{"formula": "Ba2MnO4", "sg": "I4/mmm", "xc": "r2SCAN+U", "convex hull distance ΔE_hull [meV/atom]": 27, "mass density [g/cm³]": 6.38}
{"formula": "HfAuGa", "sg": "F-43m", "xc": "DFT-r2SCAN", "convex hull distance ΔE_hull [meV/atom]": 15, "crystal binding energy relative to isolated atoms [eV/atom]": 4.78, "mass density [g/cm³]": 12.26, "formation energy with SOC [eV/atom]": -0.620}
{"formula": "CsKTiSeS2", "sg": "C2/m", "xc": "r2SCAN+rVV10", "convex hull distance ΔE_hull [meV/atom]": 41, "crystal binding energy relative to isolated atoms [eV/atom]": 4.14, "mass density [g/cm³]": 3.11}
{"formula": "C12H11FeNO5S", "sg": "P-1", "xc": "r2SCAN+rVV10", "convex hull distance ΔE_hull [meV/atom]": 250, "crystal binding energy relative to isolated atoms [eV/atom]": 5.02, "mass density [g/cm³]": 1.79}